Computed values

Compound; Symmetry; System; Functional; Result
TaNbN2; P-6m2; spin-orbit: if heavy; the Boltzmann equation for a metal (on r²SCAN's electron-phonon coupling, with PBEsol's spin-orbit correction); "phonon-limited electrical resistivity at 300 K 46.59 micro-ohm cm; electrical resistivity due to phonon scattering at 300 K in the direction of highest conductivity (r²SCAN plus any spin-orbit coupling correction) 32.56 micro-ohm cm; r2SCAN electrical resistivity anisotropy ratio (max/min, including any SOC correction) 10.39; electron MFP at 300 K (r²SCAN, incl. SOC correction if any) 23.1 nm; Drude momentum relaxation time of electrons at 300 K in r2SCAN, with any spin-orbit coupling correction included 38.2 fs; electrical resistivity of a square nanowire 8 nm wide at 300 K (r2SCAN, with any SOC correction) 71.3 micro-ohm cm"
Fe6GaSi; R-3m, no. 166; -; phonons alone in PBEsol, with the spins held in order, at 300 K; "phonon-limited electrical resistivity at 300 K 18.97 micro-ohm cm; electron mean free path due to electron-phonon scattering at 300 K 9.5 nm"